Within r2SCAN+rVV10, the (0001) surface of Ta5W2 (R-3m) (19.5 Å film) is found to have a workfunction of 3.8 eV.
Sc6As5Te (10-1) (C2/m, No. 12) (top layer Sc, then Sc4As5Te) was studied in DFT-r2SCAN, where its workfunction equals 3.9 eV.
Within DFT-r2SCAN, the (101) surface of Sr4V3O10 (I4/mmm) (ending in O over Sr, O, Sr and O) is found to have a workfunction of 2.9 eV.
Within DFT-r2SCAN, Zr6Ti4Al3Sb3 (10-10) (P-62m, No. 189) is found to have a workfunction of 4.5 eV.
Within DFT-r2SCAN, the (001) surface of SrAu2Si2 (I4/mmm) (ending in half a plane of Sr over Si) is found to have a workfunction of 2.5 eV.
Within DFT-r2SCAN, Cu2ZrSn (111) (Fm-3m, No. 225) is found to have a workfunction of 4.8 eV.
Within r2SCAN+rVV10, CsCl-type HfRu (110) is found to have a workfunction of 4.5 eV.
ScTaC (001) (Pmmn, No. 59) was studied in r2SCAN+rVV10, where its workfunction equals 2.9 eV.
The (011) surface of BiTeSe4 (P2/m) was studied in r2SCAN+rVV10, where its workfunction equals 5.1 eV.
HfVGe (100) (P4/nmm, No. 129) (top layer HfVGe, then HfVGe) was studied in DFT-r2SCAN, where its workfunction equals 4.0 eV.
Within DFT-r2SCAN, PtSnSe (021) (Pca21, No. 29) (top layer half a plane of Se, then Sn, Pt, Se and Sn) is found to have a workfunction of 4.5 eV.
Hf2Ti3N4 (10-13) (P-3m1, No. 164) was studied in DFT-r2SCAN, where its workfunction equals 2.9 eV.